At the r2SCAN level, YScNi2 (Fm-3m, no. 225) shows an Y-4d N(EF) per eV per Y atom of 0.60, a Sc-3d N(EF) per eV per Sc atom of 0.54 and a Ni-3d N(EF) per eV per Ni atom of 0.46.
According to r2SCAN, Sr2In7Si (P-4m2) has a Sr-4d N(EF) per eV per Sr atom of 0.13, an In-5s N(EF) per eV per In atom of 0.038, an In-5p N(EF) per eV per In atom of 0.17 and a Si-3p N(EF) per eV per Si atom of 0.26.
According to r2SCAN+rVV10, Ba6SbI3Br2 (C2/m, no. 12) has a Ba-5d N(EF) per eV per Ba atom of 0.88, a Sb-5s N(EF) per eV per Sb atom of 0.012, a Sb-5p N(EF) per eV per Sb atom of 0.083, an I-5p N(EF) per eV per I atom of 0.045 and a Br-4p N(EF) per eV per Br atom of 0.034.
According to r2SCAN, HfZr2Co (Pnma) has a Hf-5d N(EF) per eV per Hf atom of 1.06, a Zr-4d N(EF) per eV per Zr atom of 1.14 and a Co-3d N(EF) per eV per Co atom of 0.69.
At the r2SCAN level, Sc6Rh5Al7 (P63/mcm, no. 193) shows a Sc-3d N(EF) per eV per Sc atom of 0.67, a Rh-4d N(EF) per eV per Rh atom of 0.25 and an Al-3p N(EF) per eV per Al atom of 0.38.
According to r2SCAN, Ba2Au4Ge3As (P-4m2, no. 115) has a Ba-5d N(EF) per eV per Ba atom of 0.45, an Au-5d N(EF) per eV per Au atom of 0.15, a Ge-4s N(EF) per eV per Ge atom of 0.045, a Ge-4p N(EF) per eV per Ge atom of 0.63, an As-4s N(EF) per eV per As atom of 0.051 and an As-4p N(EF) per eV per As atom of 0.43.
At the r2SCAN level, V2Mo3 (R-3m, no. 166) shows a V-3d N(EF) per eV per V atom of 0.69 and a Mo-4d N(EF) per eV per Mo atom of 0.32.
According to r2SCAN, Sr2Au6ZnAl (C2/m) has a Sr-4d N(EF) per eV per Sr atom of 0.44, an Au-5d N(EF) per eV per Au atom of 0.079, a Zn-3d N(EF) per eV per Zn atom of 0.007 and an Al-3p N(EF) per eV per Al atom of 0.56.
At the r2SCAN level, V2MoCr8 (C2/m, no. 12) shows a V-3d N(EF) per eV per V atom of 0.97, a Mo-4d N(EF) per eV per Mo atom of 0.24 and a Cr-3d N(EF) per eV per Cr atom of 0.26.
According to r2SCAN, AcCu2GeSi (I4mm, no. 107) has an Ac-6d N(EF) per eV per Ac atom of 0.36, an Ac-5f N(EF) per eV per Ac atom of 0.10, a Cu-3d N(EF) per eV per Cu atom of 0.11, a Ge-4s N(EF) per eV per Ge atom of 0.026, a Ge-4p N(EF) per eV per Ge atom of 0.31 and a Si-3p N(EF) per eV per Si atom of 0.29.
At the r2SCAN level, W2FePt (P4/mmm) shows a W-5d N(EF) per eV per W atom of 0.54, a Fe-3d N(EF) per eV per Fe atom of 0.36 and a Pt-5d N(EF) per eV per Pt atom of 0.25.
According to r2SCAN+rVV10, CrGeTe4 (Imma, no. 74) has a Cr-3d N(EF) per eV per Cr atom of 0.25, a Ge-4s N(EF) per eV per Ge atom of 0.090, a Ge-4p N(EF) per eV per Ge atom of 0.12, a Te-5s N(EF) per eV per Te atom of 0.009 and a Te-5p N(EF) per eV per Te atom of 0.68.